When Cs3VF8 in P63mc, no. 186 is calculated with r²SCAN, the distance to the next conduction band is 0.00 eV, the hole mass is 6.6 m_e, the hole density of states mass is 8.3 m_e, the effective density of valence states at 300 K is 6e+20 per cm³ and the distance to the next valence band is 0.00 eV.

We ran r2SCAN shifted to the HSE06 gap on Li4Sn3O8 in R-3m, no. 166 and found that its refractive index at 589 nm (across c) is 1.84 and its refractive index at 589 nm (along c) is 1.77.

When Rb2Mo(O2)4 in P21/c is calculated with r2SCAN+rVV10, the volume is 15.4 Å³ per atom.

When Ca4AsNSe in I4mm, no. 107 is calculated with r2SCAN + spin-orbit coupling, the undoped conductivity over relaxation time (a, 600 K) is 2e-05 ×10¹⁸ per Ω m s, the undoped conductivity over relaxation time (a, 900 K) is 0.0024 ×10¹⁸ per Ω m s, the undoped conductivity over relaxation time (c, 600 K) is 7.6e-06 ×10¹⁸ per Ω m s and the undoped conductivity over relaxation time (c, 900 K) is 0.00087 ×10¹⁸ per Ω m s.

When MgZnSn2P4O16 in C2/m is calculated with r²SCAN, the volume is 11.4 Å³ per atom.

When EuAg2Zn2 in I4/mmm (on the lattice of CaAg2Zn2) is calculated with HSE, the calculated band gap is 0.00 eV.

When BaCrPdAs2 in I-4m2, no. 119 is calculated with r²SCAN, the electrons per atom (filled shells, As 4s) is 1.7, the band centre from the Fermi level (filled shells, As 4s) is -11.26 eV, the electrons per atom (filled shells, As 4p) is 4.1 and the band centre from the Fermi level (filled shells, As 4p) is -3.28 eV.

When PbSnS2 in R3m is calculated with revPBE0, the calculated smallest direct gap is 2.336 eV.